Calculated properties

When Hf2N2O (C2/m) is calculated with DFT (PBEsol), the cell volume V (Z = 6) is 347.8 Å³.
When BaLa2Sc2Si2S (P4/nmm) is calculated with r2SCAN meta-GGA, the cell volume V is 442.6 Å³ and the number of formula units Z is 2.
We ran WC on MgSiCo2 (Fm-3m) and found that its cell volume V (16 atoms) is 181.3 Å³ and its volume per atom is 11.33 Å³.
When Mg3ZnMo4O16 (C2) is calculated with PET-OMAD-S (machine-learned potential), the cell volume V is 522.2 Å³ and the number of atoms in the cell is 48.
When La2VMoN4 (P-6m2) is calculated with DFT (PBE), the cell volume V is 100.3 Å³ and the number of formula units Z is 1.
When CaMn(CO3)2 (R-3) is calculated with r2SCAN meta-GGA, the cell volume V (hexagonal axes) is 335.7 Å³ and the number of formula units Z is 3.
When Nb4MoSe2S2 (C2/m) is calculated with r2SCAN meta-GGA, the cell volume V (18 atoms) is 317.9 Å³.
We ran DFT (PBEsol) on Mg2TiSn (P4/mmm) and found that its cell volume V (Z = 1) is 77.57 Å³.
We ran r2SCAN meta-GGA on Sr3IrO6 (P21/c) and found that its cell volume V is 293.6 Å³, its number of formula units Z is 2 and its volume per atom is 14.68 Å³.
We ran DFT-LDA on MgZnO2 (R3m) and found that its cell volume V (hexagonal axes) is 139.6 Å³, its number of formula units Z is 3 and its volume per atom is 11.63 Å³.
When FeNiAs (P-62m) is calculated with BEEF-vdW (remark: not the ground state; doubtful), the cell volume V (Z = 3) is 116.1 Å³ and the volume per atom is 12.90 Å³.
We ran GFN1-xTB (tight binding) on 10H-SiC (P3m1) and found that its cell volume V is 225.8 Å³ and its number of formula units Z is 10.
We ran r2SCAN+D4 on MgCu3Zn2 (P6_3/mmc) and found that its cell volume V (12 atoms) is 160.9 Å³.
When NaBeAs (P6_3/mmc) is calculated with AM05, the cell volume V is 112.5 Å³ and the number of formula units Z is 2.
We ran EAM (force field) on Ni3PtAu4 (R-3m) and found that its cell volume V (hexagonal axes, Z = 3) is 350.1 Å³.
We ran HSE06 hybrid DFT on PtRuNiSi3 (Pm) and found that its cell volume V is 154.2 Å³ and its number of atoms in the cell is 12.